First-principles data

Q: What does r2SCAN+rVV10 give for CdClF (#166)?
A: The energy above the convex hull is 4 meV atom⁻¹, the cohesive energy per atom is 3.15 eV per atom and the ρ_calc is 4.93 g cm⁻³.

Q: What does r²SCAN give for TmBi2O4I (#123)?
A: The upper limit of the phonon spectrum is 578 cm-1, the DOS-weighted average phonon frequency ω_av is 247 cm-1, the Debye temp. (from avg. phonon frequency) is 473 K, the largest phonon DOS gap is 0 cm-1, the phonon zero-point energy E_ZP is 45.9 meV atom⁻¹ and the c_V(298 K) is 0.221 kJ/(kg K).

Q: What does PBEsol on HSE06 bands+SOC give for holes in wurtzite indium monophosphide (#186)?
A: The μ_drift (∥ a, 300 K) is 190 cm²/Vs and the drift mobility along the c axis at 300 K is 120 cm²/Vs.

Q: What does PBEsol+DMFT at 600 K with U = 6 eV and a fixed double counting give for VMnGa5 (#65) (u: 6.0, double counting: fixed, bands: pbesol, kelvin: 600)?
A: The minimum of the magnetic-ion character at the VBM and at the CBM (DMFT, 0 if gapless or if the gap is set by a wide band) is 0.00 %.

Task: estimate the r²SCAN result for RhPt4 (I4/m).
Answer: EFG asymmetry parameter η at the Rh site 0.00

Task: estimate the r²SCAN result for LaCuGaAl (R3m).
Answer: K_0 75 GPa

Task: estimate the r²SCAN result for Ga-site Si adjacent to N-site P in wurtzite gallium mononitride (#186).
Answer: lowest energy found at a separation of 3.23 Å relative to the nearest-neighbor pair (charge state +1) 0.22 eV, lowest energy found at a separation of 3.73 Å relative to the nearest-neighbor pair (charge state +1) 0.04 eV, lowest energy found at a separation of 3.74 Å relative to the nearest-neighbor pair (charge state +1) -0.02 eV and lowest energy found at a separation of 4.54 Å relative to the nearest-neighbor pair (charge state +1) -0.12 eV

Task: estimate the r2SCAN+U+rVV10 result for Na3Tl3VBr8 (#166).
Answer: magnitude of the V spin magnetic moment with spin-orbit coupling 2.62 μB and total spin moment M_spin with spin–orbit coupling (SOC) 3.00 μB per formula unit

Q: What does r2SCAN+rVV10 give for Si3H (#166)?
A: The principal EFG component V_zz at the H site is 1.38 ×10²¹ V/m², the EFG asymmetry parameter η at the H site is 0.00, the H quadrupolar coupling constant C_Q (absolute value) is 0.095 MHz and the H NQR frequency ν_NQR (highest line) is 0.071 MHz.

Q: What does PET-OMat-S (machine-learned potential) give for SrCuAs (P63/mmc)?
A: The lowest optical phonon frequency at Γ (imaginary shown as negative) is 75.63 cm-1.

Task: estimate the r²SCAN result for AgRhF4 (#15).
Answer: mean atoms-in-molecules (AIM) charge on Ag 0.85 e, mean atoms-in-molecules (AIM) charge on Rh 1.64 e and mean atoms-in-molecules (AIM) charge on F -0.62 e

Task: estimate the r²SCAN result for Zr2Se (#129).
Answer: reflectance at 450 nm 45 %, reflectance at 550 nm 49 %, reflectance at 633 nm 47 % and reflectance at 650 nm 46 %

Q: What does HSE give for interstitial Ag in a-Sr20Ti20O60 (site-to-site average) (remark: this method failed its lab check; a learned potential made the glass)?
A: The (2+/1+) defect level above the top of the valence band is 0.94 eV, the (2+/1+) defect level below the bottom of the conduction band is 3.87 eV, the (1+/0) defect level above the top of the valence band is 3.95 eV and the (1+/0) defect level below the bottom of the conduction band is 0.86 eV.

Q: What does r²SCAN give for Sc3Ni6In2 (#229)?
A: The ratio of absorption cross-section to particle volume for a small sphere suspended in water at wavelengths of 400 to 700 nm is 19 μm²/μm³ and the ratio of absorption cross-section to particle volume for a small sphere suspended in water at wavelengths of 700 to 1350 nm is 3.5 μm²/μm³.

Task: estimate the r2SCAN+rVV10 with HSE06 band edges result for monolayer BiOBr contacted by Al (100) (remark: this method failed a lab check: a barrier's change between two contacts, against spectra).
Answer: φ_Bp 3.418 eV

Q: What does r2SCAN+rVV10 give for a-Si0.7Al0.3O0.457N0.928 (remark: a learned potential made the glass; this method failed its lab check; its conductivities tend to be low)?
A: The κ_AF at 300 K is 1.33 W/(m K) and the α(300 K) is 0.631 mm²/s.

Q: What does r²SCAN give for SrRuIrO6 (#149) (T = 300 K)?
A: The phononic part of the thermal conductivity is 5.8 W/(m K), the κ_lat without phonon-isotope scattering is 5.8 W/(m K), the lattice thermal conductivity at a crystallite size of 100 nm is 4.2 W/(m K), the phononic thermal diffusivity is 2.5 mm²/s, the isochoric heat capacity per unit volume is 2.29 MJ/(m³ K) and the anharmonic linewidth/frequency (heat-capacity-weighted, %) is 1.7.

Task: estimate the r²SCAN result for Sc2NO (C2/c).
Answer: shortest interatomic distance 2.190 angstrom

Q: What does r2SCAN+rVV10 give for P6/mmm YSi2(10-10) on F-43m GaAs(110), fit 4?
A: The shortest interatomic distance across the interface is 2.34 angstrom and the interface dipole is 0.380 eV.

Task: estimate the PBEsol+SOC result for PdPtAuIn (Pmmm).
Answer: ρ (I ∥ a) at 300 K 8.6 μΩ cm, electrical resistivity along the b axis at 300 K 12 μΩ cm and resistivity ρ_c at T = 300 K 16 μΩ cm

Q: What does r2SCAN with HSE06 band edges give for antisite Mg on the Sr sublattice in SrMgP3O2N5 (#14) (in the growth regime where the defect forms most readily)?
A: The defect formation energy at the valence band maximum (q = 0) is 1.08 eV, the defect formation energy at the valence band maximum (q = -1) is 6.11 eV and the defect formation energy at the valence band maximum (q = -2) is 11.88 eV.

Task: estimate the r²SCAN result for Ca4ZrNb3N8 (R-3m).
Answer: number of 4d electrons per zirconium atom in filled states 2.2, DOS-weighted average of E − E_F over occupied Zr 4d states -4.56 eV, number of 4d electrons per niobium atom in filled states 3.1, DOS-weighted average of E − E_F over occupied Nb 4d states -4.45 eV, number of 2p electrons per nitrogen atom in filled states 4.3 and DOS-weighted average of E − E_F over occupied N 2p states -4.21 eV

Q: What does HSE give for the Rh 3d5/2 XPS peak of Cr3Si-type Nb3Rh?
A: The core-level binding energy referenced to the Fermi level is 305.79 eV.

Task: estimate the r²SCAN result for Ca4IrGe (C2/c).
Answer: N(E_F) including spin-orbit coupling 0.48 per eV per atom